Computed values

With r2SCAN+rVV10, we obtain for P4/mmm MnPt(110) on F-43m ZnS(110) (remark: this method failed a lab check: work of separation) a W_sep of 1.44 J/m^2. With r2SCAN+rVV10, we obtain for Fm-3m Au(111) on Pnma TiSi(110) a W_sep of 2.61 J/m^2, a shortest film–substrate distance of 2.43 Å and a Φ(Au) − Φ(TiSi) of 1.12 eV. Calculations on P-31c Ti3O(10-11) on Fm-3m MgS(100), fit 2 with r2SCAN+rVV10 (remark: this method failed a lab check: work of separation) yield a W_sep of 1.54 J/m^2. Calculations on Pm-3m PaIr3(110) on P-4m2 InGaAs2(100) [zincblende (110)] with r2SCAN+rVV10 (remark: this method failed a lab check: work of separation) yield a W_sep of 3.20 J/m^2. With r2SCAN+rVV10, we obtain for I41/amd YSi2(001) on Fm-3m CaF2(110), fit 2 (remark: this method failed a lab check: work of separation) a W_sep of 0.458 J/m^2. Calculations on cubic Ag3PO4 (110) on cubic CdS (110) with r2SCAN+rVV10 yield a W_sep of 0.94 J/m^2, a shortest film–substrate distance of 2.19 Å and an interface dipole barrier of -0.09 eV. Calculations on cubic ScS (100) on orthorhombic TiGe2 (010) with r2SCAN+rVV10 yield a W_sep of 1.10 J/m^2, a shortest film–substrate distance of 2.76 Å and a Φ(ScS) − Φ(TiGe2) of -1.89 eV. Calculations on orthorhombic ZrSi (010) on cubic SrPd2 (100) with r2SCAN+rVV10 yield a W_sep of 3.01 J/m^2, a shortest film–substrate distance of 2.48 Å and a Φ(ZrSi) − Φ(SrPd2) of 0.70 eV. Calculations on hexagonal BeO (10-10) on monoclinic VS4 (11-1) with r2SCAN+rVV10 yield a W_sep of 0.317 J/m^2, a shortest film–substrate distance of 2.55 Å and an interface dipole barrier of 0.281 eV. Calculations on cubic Pt (100) on tetragonal Zr3Ge (100) with r2SCAN+rVV10 yield a W_sep of 5.53 J/m^2, a shortest film–substrate distance of 2.49 Å and a Φ(Pt) − Φ(Zr3Ge) of 2.27 eV. With r2SCAN+rVV10, we obtain for Fm-3m Rh(111) on P63/mmc Hf(0001) a W_sep of 6.03 J/m^2, a shortest film–substrate distance of 2.45 Å and a Φ(Rh) − Φ(Hf) of 0.525 eV. Calculations on Fm-3m CsH(100) on R-3m BaSiF6(10-10) with r2SCAN+rVV10 yield a W_sep of 0.290 J/m^2, a shortest film–substrate distance of 2.60 Å and an interface dipole barrier of -1.04 eV. Calculations on cubic KF (100) on monoclinic SrSiO3 (100), lattice match 2 with r2SCAN+rVV10 yield a W_sep of 0.623 J/m^2, a shortest film–substrate distance of 2.43 Å and an interface dipole barrier of -0.755 eV. With r2SCAN+rVV10, we obtain for the TiO2 (101) (rutile structure)–Au (001) interface (remark: this method failed a lab check: a work of adhesion's change between two substrates) a W_sep of 0.74 J/m^2, an effective work of adhesion min(W_sep, 2γ_metal) of 0.74 J/m^2 and a wetting angle of 118 deg. Measurements on Au on TiO2 find a work of adhesion of 0.71 J/m² ((110) face, solid metal particles, ultrahigh vacuum, HRSEM particle shape). Calculations on tetragonal Ca4P2O (101) on orthorhombic Ag3PSe4 (010) with r2SCAN+rVV10 yield a W_sep of 1.09 J/m^2, a shortest film–substrate distance of 2.32 Å and an interface dipole barrier of -1.71 eV. With r2SCAN+rVV10, we obtain for cubic MgSc2S4 (110) on orthorhombic Ta3N5 (001) a W_sep of 0.925 J/m^2, a shortest film–substrate distance of 2.19 Å and an interface dipole barrier of 0.556 eV. With r2SCAN+rVV10, we obtain for cubic NiO (100) on monoclinic SrBiO3 (010) a W_sep of 1.23 J/m^2, a shortest film–substrate distance of 1.95 Å and an interface dipole barrier of -0.15 eV. With r2SCAN+rVV10, we obtain for cubic LaSe (100) on rhombohedral SrSn2As2 (0001) a W_sep of 0.566 J/m^2, a shortest film–substrate distance of 3.37 Å and a Φ(LaSe) − Φ(SrSn2As2) of -1.48 eV. With r2SCAN+rVV10, we obtain for cubic TaC (100) on orthorhombic Pd3S (110) a W_sep of 2.50 J/m^2, a shortest film–substrate distance of 2.02 Å and a Φ(TaC) − Φ(Pd3S) of -1.34 eV. Calculations on cubic Fe (100) on monoclinic Ba2ZnO3 (001) with r2SCAN+rVV10 (remark: this method failed a lab check: work of separation) yield a W_sep of 1.19 J/m^2. Calculations on orthorhombic SrH2 (011) on tetragonal CuInS2 (101) with r2SCAN+rVV10 yield a W_sep of 1.16 J/m^2, a shortest film–substrate distance of 1.63 Å and an interface dipole barrier of -1.39 eV. Calculations on hexagonal NbN (10-10) on orthorhombic IrGe (001) with r2SCAN+rVV10 yield a W_sep of 1.91 J/m^2, a shortest film–substrate distance of 1.90 Å and a Φ(NbN) − Φ(IrGe) of 0.81 eV. With r2SCAN+rVV10, we obtain for cubic BAs (110) on monoclinic BiVO4 (110) a W_sep of 0.746 J/m^2, a shortest film–substrate distance of 1.41 Å and an interface dipole barrier of 0.891 eV. Calculations on hexagonal Ti (10-11) on cubic BeTe (110) with r2SCAN+rVV10 (remark: this method failed a lab check: work of separation) yield a W_sep of 1.96 J/m^2. With r2SCAN+rVV10, we obtain for Fm-3m SrF2(110) on P-4m2 AlInP2(100) [zincblende (110)], fit 3 a W_sep of 0.623 J/m^2, a shortest film–substrate distance of 1.72 Å and an interface dipole barrier of -1.59 eV. Calculations on the YF3 (010) (β-YF3 structure)–Ta (110) interface with r2SCAN+rVV10 (remark: this method failed a lab check: a work of adhesion's change between two substrates) yield a W_sep of 0.72 J/m^2, an effective work of adhesion min(W_sep, 2γ_metal) of 0.72 J/m^2 and a wetting angle of 138 deg. With r2SCAN+rVV10, we obtain for cubic Nb3Al2C (110) on cubic Ca3SnO (110) (remark: this method failed a lab check: work of separation) a W_sep of 1.68 J/m^2. Calculations on rhombohedral Ni3Se2 (10-11) on tetragonal Pb2ZrTiO6 (110) [perovskite (100)] with r2SCAN+rVV10 (remark: this method failed a lab check: work of separation) yield a W_sep of 0.765 J/m^2. With r2SCAN+rVV10, we obtain for orthorhombic PtSi (101) on monoclinic TaAs2 (20-1) a W_sep of 2.23 J/m^2, a shortest film–substrate distance of 2.40 Å and a Φ(PtSi) − Φ(TaAs2) of -0.0576 eV. Calculations on cubic SrS (100) on cubic GaSb (100) with r2SCAN+rVV10 yield a W_sep of 0.646 J/m^2, a shortest film–substrate distance of 2.46 Å and an interface dipole barrier of -1.72 eV. With r2SCAN+rVV10, we obtain for rhombohedral Al2O3 (01-12) on tetragonal K2PtCl4 (001) a W_sep of 0.354 J/m^2, a shortest film–substrate distance of 2.51 Å and an interface dipole barrier of 3.47 eV. With r2SCAN+rVV10, we obtain for hexagonal WC (10-10) on tetragonal Gd2BiO2 (103) a W_sep of 1.75 J/m^2, a shortest film–substrate distance of 1.48 Å and a Φ(WC) − Φ(Gd2BiO2) of 1.69 eV.